Computed values

Calculations on a dilute Cu solute in Fe5Co6Al in Immm with r²SCAN yield a Cu solution enthalpy of 0.51 eV, a solution energy of Cu referenced to its chemical potential at saturation of 0.51 eV, a relaxation volume of the Cu solute of -2.8 Å³ and a ΔH_sol(saturation) − ΔH_sol(elemental reference) of 0.00 eV.